First-principles data

| formula | symmetry | system | method | result |
|---|---|---|---|---|
| Te(10-10) (P3121) covered by Ta3B2(100) (P4/mbm) | - | - | r2SCAN+rVV10 | shortest nearest-neighbour distance across the interface 2.25 angstrom; interface dipole barrier -1.22 eV |
| NaCl(100) (Fm-3m) grown on Si(100) (Fd-3m) | - | - | r2SCAN+rVV10 with HSE06 band edges | valence band offset ΔEv (positive if lower in the substrate) -3.72 eV; conduction band offset ΔEc (positive if lower in the substrate) 1.85 eV |
| CdZn3O4 | Pmn21 | Li on Zn's site, site 4b at 0.25 0.34 0.5, in the growth that favours it most | r2SCAN with HSE06 band edges | formation energy (EF = Eg/2) 1.04 eV |
| ZnSc2O4 | #227 | - | r²SCAN | mean CLTE (100 K) 2.0 ppm/K; mean CLTE (200 K) 5.3 ppm/K; mean CLTE (300 K) 7.1 ppm/K; mean CLTE (400 K) 7.9 ppm/K; mean CLTE (500 K) 8.4 ppm/K; mean CLTE (700 K) 8.8 ppm/K |
| Rb2Cd(CO3)2 | R-3m | - | r²SCAN | phonon free energy at 50 K 86 meV per atom; phonon free energy at 100 K 83 meV per atom; phonon free energy at 200 K 68 meV per atom; phonon free energy at 298 K 47 meV per atom; phonon free energy at 600 K -52 meV per atom; phonon free energy at 1000 K -235 meV per atom |
| sylvanite (AgAuTe4) | - | (102) slab, top layer 2 Te, then AgAu | r2SCAN+rVV10 | specific surface energy 0.58 J m-2 |
| CuNiF4 | P21/c | - | r2SCAN+U and HSE06 | total (electronic + ionic) dielectric constant 5.4 |
| zinc tin arsenide (ZnSnAs2) | #160 | - | r2SCAN+rVV10 | real part of the dielectric function at 633 nm 12; ε2 at 633 nm 8.1 |